DFT results

Formula, Symmetry, System, Method, Remark, Result
Ba1 Se4 Te1, "C2/c, no. 15", -, HSE, -, computed Eg^SOC 0.00 eV
strontianite (SrCO3), Pnma, "F on O's site, site 4c at 0.1 0.25 0.59", DD-RSH-CAM, further charges may be stable, (+/-) defect level above the top of the valence band 5.45 eV; (+/-) defect level below the bottom of the conduction band 3.97 eV
Nb1 O6 Rb1 W1, "Imma, no. 74", -, r²SCAN, -, modulus of the niobium nuclear quadrupole coupling e²Qq/h 43.6 MHz; highest NQR transition frequency for Nb 7.15 MHz; main component Vzz of the EFG tensor at W 13.6 ×10²¹ V/m²; quadrupole asymmetry parameter for tungsten 0.37
SrY2O4, Fd-3m, Sr on Y's site, r²SCAN with HSE06 band edges, further charges may be stable, unpaired electron number in the q = 0 state 1; unpaired electron number in the q = -1 state 0.00
Bi1 I1 Na2 O6, "P2_1/c, no. 14", -, r²SCAN, -, CBM effective mass 0.61 m₀
a-Ta–Ir (50 at.% Ta and 50 at.% Ir), -, -, r²SCAN, a learned potential made the glass; some cells are partly ordered, harmonic phonon specific heat at 100 K 0.101 J/(g K); harmonic phonon specific heat at 150 K 0.117 J/(g K); harmonic phonon specific heat at 200 K 0.124 J/(g K); harmonic phonon specific heat at 250 K 0.127 J/(g K); harmonic phonon specific heat at room temperature 0.129 J/(g K); harmonic phonon specific heat at 400 K 0.131 J/(g K)
AgInSn, R3m, "(11-20) surface, 6.7 Å film", optB88-vdW, doubtful, "near-Fermi-level density of states (DOS, window half-width ≈ 0.2 eV) 0.273 states/eV per atom"
V3Mo(PO4)6, P1, -, r²SCAN+U, -, E_VBM − E_VBM(opposite spin) 1.27 eV; energy of the other spin channel's band edge above the conduction band minimum 0.19 eV
Ir1 Sc2 Zr1, "Pnma, no. 62", -, r²SCAN, -, "ħω_p 2.16 eV; RMS Fermi velocity 1.92 ×10⁵ m/s; interconnect figure of merit ρλ 21.9 ×10⁻¹⁶ Ω m²; ωp,min 1.76 eV; largest principal value of ωp 2.78 eV; ρ0λ along the best axis 14.3 ×10⁻¹⁶ Ω m²"
Mg3Au12In, P4/mmm, -, r²SCAN, -, average interband ε₂ between 800 and 2500 nm 18
LiInBr4, C2/m, -, r²SCAN+rVV10, -, E_exf 11.7 meV/Å^2; exfoliation energy per atom 51 meV per atom; monolayer ionization potential 7.54 eV; monolayer EA 4.45 eV
RbUOCl4, C2/m, -, r²SCAN+rVV10, -, electron m* (∥ b) 17 m₀; electron eff. mass (9° off the (100) normal) 25 m₀; effective electron mass at 9° to the c direction 42 m₀